DFT results

V2AlC MAX phase [P63/mmc]; r2SCAN+DMFT at 600 K with a fixed double counting; magnetic-ion character at the poorer band edge in DMFT, set to 0 if gapless or if a wide band determines the gap 0.00 %; electronic heat capacity coefficient by DMFT 6.96 mJ/(mol K²) [observed: Sommerfeld coefficient 9.08 mJ/(mol K²) (MAX phase, low-temperature heat capacity)]
Cr2Co3H6 [C2/m, no. 12], double counting: fixed, bands: r2scan, kelvin: 600; r2SCAN+DMFT at 600 K with a fixed double counting; magnetic-ion character at the poorer band edge in DMFT, set to 0 if gapless or if a wide band determines the gap 0.00 %; electronic heat capacity coefficient by DMFT 85 mJ/(mol K²)
Pd3Si [Pnma, no. 62]; PBEsol+DMFT at 600 K with a fixed double counting; magnetic-ion character at the poorer band edge in DMFT, set to 0 if gapless or if a wide band determines the gap 0.00 %; electronic heat capacity coefficient by DMFT 1.528 mJ/(mol K²)
TiVGeC [P6_3mc, no. 186], double counting: fixed, bands: r2scan, kelvin: 600; r2SCAN+DMFT at 600 K with a fixed double counting; magnetic-ion character at the poorer band edge in DMFT, set to 0 if gapless or if a wide band determines the gap 0.00 %; electronic heat capacity coefficient by DMFT 11.00 mJ/(mol K²)